Task: estimate the MACE-MPA-0 (machine-learned potential) result for Mg$_{2}$Sn$_{2}$P$_{3}$Sb (space group C2).
Answer: unit cell volume 436.5 Å³ and number of formula units Z 2

Q: What does PET-MAD-S 1.6 (machine-learned potential) give for Pb2GeSi9 (space group P3m1)?
A: The unit cell volume is 280.1 Å³, the number of formula units Z is 1 and the volume per atom is 23.34 Å³.

Task: estimate the GGA-PBEsol result for Nb$_{2}$MoAl$_{12}$ (space group Cm).
Answer: unit cell volume 494.2 Å³ and number of atoms in the cell 30

Q: What does r²SCAN give for Pb$_{2}$ScBiO$_{6}$ (space group R$\bar{3}$)?
A: The unit cell volume (hexagonal axes, 30 atoms) is 425.8 Å³ and the volume per atom is 14.19 Å³.

Q: What does PET-OMAD-S (machine-learned potential) give for Au3Zn (space group Pm-3m)?
A: The unit cell volume is 64.51 Å³, the number of formula units Z is 1 and the volume per atom is 16.13 Å³.

Task: estimate the SevenNet-l3i5 (machine-learned potential) result for WMo$_{2}$Ru$_{2}$ (space group Fmm2).
Answer: unit cell volume (Z = 4) 302.7 Å³

Q: What does GGA-PBE give for wurtzite ZnTe (space group P63mc)?
A: The unit cell volume is 119.7 Å³, the number of formula units Z is 2 and the volume per atom is 29.93 Å³.

Q: What does r2SCAN+rVV10 give for BiMnTe$_{2}$I (space group R3m)?
A: The unit cell volume (hexagonal axes, Z = 3) is 491.1 Å³.

Task: estimate the r²SCAN result for Co$_{2}$MnSi (space group Imm2).
Answer: unit cell volume (8 atoms) 90.72 Å³

Q: What does r²SCAN give for Pd3FeZn2 (space group P4/mmm)?
A: The unit cell volume is 83.29 Å³ and the number of formula units Z is 1.

Task: estimate the GGA-PBEsol result for In$_{3}$GaP$_{4}$ (space group I$\bar{4}$3m).
Answer: unit cell volume 308.7 Å³ and number of formula units Z 2

Task: estimate the MACE-MPA-0 (machine-learned potential) result for In$_{2}$GaAlSe$_{6}$ (space group R3).
Answer: unit cell volume (hexagonal axes) 725.5 Å³ and number of formula units Z 3

Task: estimate the PBE+U result for Gd$_{2}$Tl$_{2}$SbBi$_{3}$ (space group P6/mmm).
Answer: unit cell volume (Z = 3) 762.0 Å³

Task: estimate the GGA-PBEsol result for Fe$_{2}$Sn (space group P6$_{3}$/mmc).
Answer: unit cell volume (6 atoms) 84.14 Å³

Task: estimate the r2SCAN-L result for CsVOBrCl3 (space group P1).
Answer: unit cell volume (7 atoms) 195.6 Å³

Q: What does HSEsol give for Cs4AuInSn3 (space group P1)?
A: The unit cell volume is 446.1 Å³ and the number of formula units Z is 1.